DFT-r2SCAN run on MnPt6In (Fm-3m, #225) finished: cell volume V (Z = 4) = 500.2 Å³
DFT-r2SCAN run on VPd3 (Pm-3m) finished: cell volume V (Z = 1) = 58.27 Å³
BEEF-vdW run on Bi2Fe4O9 (Pbam, #55) finished: cell volume V (30 atoms) = 427.5 Å³
PET-MAD-S 1.6 (machine-learned potential) run on CuPt-ordered GaAlAs2 (R3m, #160) finished: cell volume V (hexagonal axes) = 274.4 Å³, number of formula units Z = 3
DFT-r2SCAN run on Ba2LaReO6 (C2/m, #12) finished: cell volume V = 635.2 Å³, number of formula units Z = 4
PET-MAD-S 1.6 (machine-learned potential) run on zincblende BP finished: cell volume V (8 atoms) = 93.60 Å³
DFT (LDA) run on 3R-MoS2 finished: cell volume V (hexagonal axes) = 151.5 Å³, number of formula units Z = 3
r2SCAN+U run on Be4NiO5 (Pmn21, #31) finished: cell volume V (20 atoms) = 149.2 Å³
r2SCAN+rVV10 run on MnO(OH)2 (Cm, #8) finished: cell volume V (24 atoms) = 194.2 Å³
DFT-HSE06 run on Au2In2SnSb (P-4m2, #115) finished: cell volume V = 148.9 Å³, number of atoms in the cell = 6, volume per atom = 24.82 Å³
DFT-HSE06 run on Ga7N3SbAs3 (R3, #146) finished: cell volume V (hexagonal axes, Z = 3) = 740.6 Å³, volume per atom = 17.63 Å³
rev-vdW-DF2 run on SnP (R-3m) finished: cell volume V (hexagonal axes) = 322.9 Å³, number of formula units Z = 6